First-principles data

compound & space group & method & result \\
\hline
Bi$_2$Pd$_2$ZrMg & #122 & DFT (r2SCAN) & energy above hull 0.0 meV/atom; cohesive energy 3.97 eV/atom; states at Fermi level 0.01 per eV per atom; unenhanced Sommerfeld coefficient 0.12 mJ/(mol K²); density 9.13 g/cm³; formation energy with spin-orbit coupling -0.568 eV/atom \\
AuTlBr$_3$ & #36 & r²SCAN+rVV10 & energy above hull 28 meV/atom; cohesive energy 2.61 eV/atom; states at Fermi level 0.10 per eV per atom; unenhanced Sommerfeld coefficient 1.25 mJ/(mol K²); density 6.76 g/cm³; formation energy with spin-orbit coupling -0.449 eV/atom \\
InNiSc$_2$ & #123 & DFT (r2SCAN) & energy above hull 29 meV/atom; cohesive energy 4.29 eV/atom; states at Fermi level 0.52 per eV per atom; unenhanced Sommerfeld coefficient 4.92 mJ/(mol K²); density 5.76 g/cm³ \\
InPdTb & #189 & DFT (r2SCAN) & energy above hull 0.0 meV/atom; states at Fermi level 0.82 per eV per atom; unenhanced Sommerfeld coefficient 5.82 mJ/(mol K²); density 9.67 g/cm³ \\
Ca2PtZn4Ge3 & P-4m2 & DFT (r2SCAN) & energy above hull 65 meV/atom; cohesive energy 3.21 eV/atom; states at Fermi level 0.27 per eV per atom; unenhanced Sommerfeld coefficient 6.5 mJ/(mol K²); density 6.76 g/cm³; formation energy with spin-orbit coupling -0.467 eV/atom \\
LaC & #12 & DFT (r2SCAN) & energy above hull 41 meV/atom; cohesive energy 6.02 eV/atom; states at Fermi level 0.43 per eV per atom; unenhanced Sommerfeld coefficient 2.00 mJ/(mol K²); density 6.19 g/cm³ \\
IrFe$_3$ & #123 & DFT (r2SCAN) & energy above hull 0.0 meV/atom; cohesive energy 5.44 eV/atom; states at Fermi level 0.35 per eV per atom; unenhanced Sommerfeld coefficient 3.28 mJ/(mol K²); density 11.73 g/cm³; formation energy with spin-orbit coupling -0.163 eV/atom \\
PtTa$_2$Se$_6$ & #12 & r²SCAN+rVV10 & energy above hull 0.0 meV/atom; cohesive energy 5.12 eV/atom; states at Fermi level 0.15 per eV per atom; unenhanced Sommerfeld coefficient 3.15 mJ/(mol K²); density 8.53 g/cm³; formation energy with spin-orbit coupling -0.772 eV/atom \\
Zn$_8$Cu$_4$Y & #139 & DFT (r2SCAN) & energy above hull 14 meV/atom; cohesive energy 2.65 eV/atom; states at Fermi level 0.41 per eV per atom; unenhanced Sommerfeld coefficient 12.6 mJ/(mol K²); density 7.78 g/cm³ \\
AlGaZn$_2$La$_4$ & #166 & DFT (r2SCAN) & energy above hull 32 meV/atom; cohesive energy 3.56 eV/atom; states at Fermi level 0.90 per eV per atom; unenhanced Sommerfeld coefficient 16.96 mJ/(mol K²); density 6.02 g/cm³ \\
Sc6Pt5Sn & P2/m & DFT (r2SCAN) & energy above hull 57 meV/atom; cohesive energy 5.82 eV/atom; states at Fermi level 0.51 per eV per atom; unenhanced Sommerfeld coefficient 14.4 mJ/(mol K²); density 10.22 g/cm³; formation energy with spin-orbit coupling -1.149 eV/atom \\
SrSbF & #11 & r²SCAN+rVV10 & energy above hull 75 meV/atom; cohesive energy 4.35 eV/atom; states at Fermi level 0.12 per eV per atom; unenhanced Sommerfeld coefficient 0.87 mJ/(mol K²); density 5.06 g/cm³; formation energy with spin-orbit coupling -2.476 eV/atom \\
RhLa$_6$Se$_3$S$_2$ & #12 & r²SCAN+rVV10 & energy above hull 24 meV/atom; cohesive energy 5.85 eV/atom; states at Fermi level 0.55 per eV per atom; unenhanced Sommerfeld coefficient 15.5 mJ/(mol K²); density 6.34 g/cm³ \\
Hf2V3Ir & R-3m & DFT (r2SCAN) & energy above hull 0.0 meV/atom; cohesive energy 6.16 eV/atom; states at Fermi level 0.40 per eV per atom; unenhanced Sommerfeld coefficient 5.70 mJ/(mol K²); density 12.04 g/cm³; formation energy with spin-orbit coupling -0.530 eV/atom \\
LaCa$_2$S$_3$ & #71 & DFT (r2SCAN) & energy above hull 58 meV/atom; cohesive energy 5.22 eV/atom; states at Fermi level 0.32 per eV per atom; unenhanced Sommerfeld coefficient 4.50 mJ/(mol K²); density 3.65 g/cm³ \\
PdNb$_2$Se$_6$ & #12 & r²SCAN+rVV10 & energy above hull 0.0 meV/atom; cohesive energy 4.61 eV/atom; states at Fermi level 0.17 per eV per atom; unenhanced Sommerfeld coefficient 3.51 mJ/(mol K²); density 6.36 g/cm³ \\